Computed values

At the r²SCAN with HSE06 band edges level, an O self-interstitial in CaTe2O5 in P21/c (growth conditions giving the lowest defect formation energy) shows a charge-state +1 formation energy (EF at the VB maximum) of 1.15 eV, a charge-state 0 formation energy (EF at the VB maximum) of 1.02 eV and a charge-state -2 formation energy (EF at the VB maximum) of 6.21 eV.

According to r²SCAN with HSE06 band edges, the H interstitial in cubic scandium fluoride (growth conditions giving the lowest defect formation energy) has a charge-state +1 formation energy (EF at the VB maximum) of -3.25 eV, a charge-state 0 formation energy (EF at the VB maximum) of 3.05 eV and a charge-state -1 formation energy (EF at the VB maximum) of 8.93 eV.

At the r²SCAN with HSE06 band edges level, a Sr self-interstitial in Sr2TeF2 in I4/mmm (growth conditions giving the lowest defect formation energy) (remark: further charges may be stable) shows a charge-state +1 formation energy (EF at the VB maximum) of 3.10 eV and a charge-state 0 formation energy (EF at the VB maximum) of 6.00 eV.

According to r²SCAN+rVV10 with HSE06 band edges, the H interstitial in Cd2ZnSe3 in Imm2 (growth conditions giving the lowest defect formation energy) has a charge-state +1 formation energy (EF at the VB maximum) of 0.67 eV and a charge-state -1 formation energy (EF at the VB maximum) of 3.64 eV.

According to r²SCAN with HSE06 band edges, Cr on Si's site in KSi2P3 in C2/c (site 8f at 0.22 0.44 0.63, in the growth that favours it most) (remark: further charges may be stable) has a charge-state +2 formation energy (EF at the VB maximum) of 0.94 eV, a charge-state +1 formation energy (EF at the VB maximum) of 0.86 eV, a charge-state 0 formation energy (EF at the VB maximum) of 1.51 eV and a charge-state -1 formation energy (EF at the VB maximum) of 3.01 eV.

According to r²SCAN with HSE06 band edges, antisite Cu on the Zn sublattice in kesterite CZTS (growth conditions giving the lowest defect formation energy) has a charge-state 0 formation energy (EF at the VB maximum) of 0.68 eV and a charge-state -1 formation energy (EF at the VB maximum) of 0.85 eV.

At the r²SCAN with HSE06 band edges level, a Ca self-interstitial in CaP4O11 in Cmce (growth conditions giving the lowest defect formation energy) (remark: further charges may be stable) shows a charge-state +2 formation energy (EF at the VB maximum) of -4.77 eV and a charge-state 0 formation energy (EF at the VB maximum) of 3.26 eV.

At the r²SCAN with HSE06 band edges level, interstitial O in Al2O3 in Pna21 (in the growth that favours it most) (remark: further charges may be stable) shows a charge-state 0 formation energy (EF at the VB maximum) of 3.80 eV, a charge-state -1 formation energy (EF at the VB maximum) of 7.72 eV and a charge-state -2 formation energy (EF at the VB maximum) of 10.69 eV.

According to r²SCAN with HSE06 band edges, a Cl-for-O substitution in T-yttrium tantalate in I41/a (growth conditions giving the lowest defect formation energy) (remark: further charges may be stable) has a charge-state +1 formation energy (EF at the VB maximum) of -1.76 eV and a charge-state 0 formation energy (EF at the VB maximum) of 2.64 eV.

At the r²SCAN with HSE06 band edges level, an O-for-S substitution in RbBS3 in P21/c (4e site at (0.06, 0.7, 0.87), most favorable growth conditions for the defect) (remark: further charges may be stable) shows a charge-state +1 formation energy (EF at the VB maximum) of 0.19 eV and a charge-state 0 formation energy (EF at the VB maximum) of 0.68 eV.

According to r²SCAN+rVV10 with HSE06 band edges, a Li-for-Zn substitution in ordered Cd0.8Zn0.2Te in R3m (growth conditions giving the lowest defect formation energy) has a charge-state +1 formation energy (EF at the VB maximum) of 1.02 eV, a charge-state 0 formation energy (EF at the VB maximum) of 0.61 eV and a charge-state -1 formation energy (EF at the VB maximum) of 0.67 eV.

At the r²SCAN+rVV10 with HSE06 band edges level, an Al-for-Si substitution in Ag2CdSiTe2Se2 in C2 (growth conditions giving the lowest defect formation energy) shows a charge-state 0 formation energy (EF at the VB maximum) of 0.84 eV and a charge-state -1 formation energy (EF at the VB maximum) of 0.94 eV.

According to r²SCAN+rVV10 with HSE06 band edges, interstitial K in K3OI in Pm-3m (in the growth that favours it most) has a charge-state 0 formation energy (EF at the VB maximum) of 2.09 eV.

According to r²SCAN with HSE06 band edges, a vacancy on the Y sublattice in YAM (YAM) (4e site at (0.34, 0.13, 0.94), most favorable growth conditions for the defect) (remark: further charges may be stable) has a charge-state +2 formation energy (EF at the VB maximum) of 3.31 eV, a charge-state +1 formation energy (EF at the VB maximum) of 4.41 eV, a charge-state 0 formation energy (EF at the VB maximum) of 5.95 eV, a charge-state -1 formation energy (EF at the VB maximum) of 7.91 eV, a charge-state -2 formation energy (EF at the VB maximum) of 9.00 eV and a charge-state -3 formation energy (EF at the VB maximum) of 11.16 eV.

At the r²SCAN+rVV10 with HSE06 band edges level, P on As's site in orthorhombic SiAs2 in Pbam (site 4g at 0.17 0.29 0, in the growth that favours it most) shows a charge-state 0 formation energy (EF at the VB maximum) of -0.05 eV.

According to r²SCAN with HSE06 band edges, Ti vacancy in Rb2Cu2TiS4 in P42/mcm (in the growth that favours it most) has a charge-state -2 formation energy (EF at the VB maximum) of 4.94 eV and a charge-state -3 formation energy (EF at the VB maximum) of 7.48 eV.

According to r²SCAN with HSE06 band edges, a vacancy on the N sublattice in Ba2BN2F in Pnma (Wyckoff 4c, x = 0.31, y = 0.25, z = 0.74, in the chemical potential limit that most favors the defect) has a charge-state +1 formation energy (EF at the VB maximum) of -1.75 eV.

According to r²SCAN with HSE06 band edges, a Zr-for-La substitution in BaLa2ZnO5 in I4/mcm (growth conditions giving the lowest defect formation energy) (remark: further charges may be stable) has a charge-state +1 formation energy (EF at the VB maximum) of -0.79 eV, a charge-state 0 formation energy (EF at the VB maximum) of 3.16 eV and a charge-state -1 formation energy (EF at the VB maximum) of 8.06 eV.

According to r²SCAN with HSE06 band edges, a vacancy on the Ti sublattice in Lu2Ti4O11 in C2/c (8f (0.03, 0.48, 0.4), growth conditions giving the lowest defect formation energy) has a charge-state -4 formation energy (EF at the VB maximum) of 13.85 eV.

At the r²SCAN with HSE06 band edges level, a Tm self-interstitial in Tm3B5O12 in Pmna (growth conditions giving the lowest defect formation energy) shows a charge-state -3 formation energy (EF at the VB maximum) of 31.59 eV.

According to r²SCAN with HSE06 band edges, a Sb-for-Sn substitution in Ba2Sn3O8 in C2/m (Wyckoff 2a (0, 0, 0), at the chemical potential limit that most favors the defect) (remark: further charges may be stable) has a charge-state +1 formation energy (EF at the VB maximum) of -3.03 eV and a charge-state -1 formation energy (EF at the VB maximum) of 5.07 eV.

At the r²SCAN with HSE06 band edges level, a P-for-Se substitution in Ba2B4Se13 in P21/c (4e site at (0.04, 0.15, 0.84), most favorable growth conditions for the defect) (remark: further charges may be stable) shows a charge-state 0 formation energy (EF at the VB maximum) of 1.76 eV and a charge-state -1 formation energy (EF at the VB maximum) of 2.57 eV.

At the r²SCAN with HSE06 band edges level, the H interstitial in gurimite (barium orthovanadate) (growth conditions giving the lowest defect formation energy) (remark: further charges may be stable) shows a charge-state +1 formation energy (EF at the VB maximum) of -2.22 eV, a charge-state 0 formation energy (EF at the VB maximum) of 1.87 eV and a charge-state -1 formation energy (EF at the VB maximum) of 6.35 eV.

At the r²SCAN with HSE06 band edges level, a Sr self-interstitial in alpha-NaFeO2-type SrHfN2 (growth conditions giving the lowest defect formation energy) (remark: further charges may be stable) shows a charge-state +2 formation energy (EF at the VB maximum) of 5.57 eV, a charge-state +1 formation energy (EF at the VB maximum) of 6.75 eV and a charge-state 0 formation energy (EF at the VB maximum) of 7.94 eV.

According to r²SCAN+rVV10 with HSE06 band edges, a Sn-for-Bi substitution in La4Bi2S9 in Pnma (Wyckoff 4c, x = 0.43, y = 0.25, z = 0.44, in the chemical potential limit that most favors the defect) has a charge-state +1 formation energy (EF at the VB maximum) of 0.10 eV, a charge-state 0 formation energy (EF at the VB maximum) of 0.88 eV and a charge-state -1 formation energy (EF at the VB maximum) of 1.67 eV.

According to r²SCAN+rVV10 with HSE06 band edges, an Au self-interstitial in silver tetrachloroaurate in C2/c (atomic chemical potentials pinned by the products of host decomposition) (remark: further charges may be stable) has a charge-state +1 formation energy (EF at the VB maximum) of 0.05 eV and a charge-state -1 formation energy (EF at the VB maximum) of 3.36 eV.

At the r²SCAN with HSE06 band edges level, a N-for-O substitution in Ba3Sc4O9 in R-3m (Wyckoff site 18h, x = 0.16, y = 0.84, z = 0.78, growth conditions giving the lowest defect formation energy) shows a charge-state 0 formation energy (EF at the VB maximum) of 2.13 eV and a charge-state -1 formation energy (EF at the VB maximum) of 4.05 eV.

At the r²SCAN+rVV10 with HSE06 band edges level, a Bi self-interstitial in BiInS3 in P21/m (growth conditions giving the lowest defect formation energy) (remark: further charges may be stable) shows a charge-state +3 formation energy (EF at the VB maximum) of -2.96 eV.

At the r²SCAN with HSE06 band edges level, interstitial H in wolframite-type InVO4 in P2/c (in the growth that favours it most) shows a charge-state +1 formation energy (EF at the VB maximum) of -2.10 eV and a charge-state 0 formation energy (EF at the VB maximum) of 0.29 eV.

At the r²SCAN with HSE06 band edges level, a S-for-F substitution in Ba2TiOF6 in Cc (Wyckoff 4a (0.06, 0.41, 0.18), at the chemical potential limit that most favors the defect) (remark: further charges may be stable) shows a charge-state +3 formation energy (EF at the VB maximum) of -6.02 eV, a charge-state +2 formation energy (EF at the VB maximum) of -4.00 eV, a charge-state +1 formation energy (EF at the VB maximum) of -1.62 eV, a charge-state 0 formation energy (EF at the VB maximum) of 2.23 eV and a charge-state -1 formation energy (EF at the VB maximum) of 5.49 eV.

According to r²SCAN with HSE06 band edges, a Mg-for-Sc substitution in ScIn(BO3)2 in R-3 (growth conditions giving the lowest defect formation energy) (remark: further charges may be stable) has a charge-state 0 formation energy (EF at the VB maximum) of 1.57 eV and a charge-state -1 formation energy (EF at the VB maximum) of 2.84 eV.

At the r²SCAN+rVV10 with HSE06 band edges level, a Ge self-interstitial in cristobalite-like germanium diselenide in I-42d (growth conditions giving the lowest defect formation energy) shows a charge-state -2 formation energy (EF at the VB maximum) of 5.53 eV.